Computed values

Crystal & Space group & System & Functional & Result & measured \\
\hline
monoclinic MoS4Sn & Cm, no. 8 & - & rev-vdW-DF2 & electronic density of states near the Fermi level (within about 0.2 eV) 0.365 states/eV per atom & - \\
hexagonal YGa2(10-11)/hexagonal K3Bi(10-10) stack & - & - & r²SCAN+rVV10 & shortest distance across the interface 2.80 Å; interface dipole potential step ΔV 2.17 eV & - \\
rhombohedral F6MgPd & R-3, no. 148 & (10-10) face, t_film = 4.3 Å & hybrid DFT (HSE06) & calculated smallest direct gap 1.398 eV & - \\
tetragonal Co4Si7Zr4 & I4/mmm, no. 139 & - & DFT (r2SCAN) & (ρλ)_max (worst transport axis) 44.3 ×10⁻¹⁶ Ω m² & - \\
Pd2Si & P-62m & holes & HSE06 with spin–orbit coupling & Seebeck coefficient α for a doping density of 1e+18/cm³ at 900 K 15 uV/K; Seebeck coefficient α for a doping density of 1e+19/cm³ at 900 K 15 uV/K; Seebeck coefficient α for a doping density of 1e+20/cm³ at 900 K 15 uV/K; Seebeck coefficient α for a doping density of 1e+21/cm³ at 900 K 15 uV/K & - \\
Ca3GaAlSn2 & Imm2 & - & DFT (r2SCAN) & Ga–Al nearest-neighbor distance 2.43 Å; Al–Sn nearest-neighbor distance 2.67 Å; Ga–Sn nearest-neighbor distance 2.67 Å; Ca–Ga nearest-neighbor distance 3.23 Å; Ca–Al nearest-neighbor distance 3.26 Å & - \\
cubic BaLa2O4 & Fd-3m, no. 227 & - & phonons at Γ and the response to a field (r²SCAN) & low-frequency dielectric constant used as input to AMSET 18.3; effective polar phonon frequency in energy units 57 meV & - \\
triclinic Rb2CuCr4O14·2H2O & P-1, no. 2 & - & DFT (r2SCAN) & distance to the convex hull 2 meV per atom; cohesive energy E_c 4.38 eV/atom; mass per unit volume 3.07 g/cm^3 & - \\
CdCl2-type I2Ni & - & - & r²SCAN+U+rVV10 & K_0 24 GPa & bulk modulus = 27.7 GPa (300 K, Birch-Murnaghan fit, high-pressure X-ray diffraction) \\
Hf2WO4(PO4)2 & Pbcn & - & DFT (r2SCAN) & electron effective mass m* 3.60 mₑ & - \\
tetragonal ordered CaIn0.8Ga0.2 & P4/mmm, no. 123 & - & DFT (r2SCAN) & partial DOS of Ca 3d states at E_F per eV and Ca atom 0.31; partial DOS of In 5s states at E_F per eV and In atom 0.045; partial DOS of In 5p states at E_F per eV and In atom 0.47; partial DOS of Ga 4s states at E_F per eV and Ga atom 0.042; partial DOS of Ga 4p states at E_F per eV and Ga atom 0.50 & - \\
tetragonal MgRbSb & P4/nmm, no. 129 & - & DFT (PBEsol) & lowest zone-center optical phonon frequency (negative if imaginary) 62.30 1/cm & - \\